DFT results

r2SCAN meta-GGA predicts that V<sub>5</sub>Al<sub>8</sub> in Cm, monoclinic has a volume of the unit cell (52 atoms) of 773.8 Å³. MACE-MPA-0 (machine-learned potential) predicts that Hf<sub>2</sub>CSi in Pmc2<sub>1</sub>, orthorhombic has a volume of the unit cell of 113.6 Å³ and a number of atoms in the cell of 8. r2SCAN meta-GGA predicts that LaPbGe in Cmcm, orthorhombic has a volume of the unit cell (Z = 4) of 343.2 Å³ and a volume per atom of 28.60 Å³. r2SCAN meta-GGA predicts that AlSbO<sub>4</sub> in P2/c, monoclinic has a volume of the unit cell of 119.9 Å³ and a number of atoms in the cell of 12.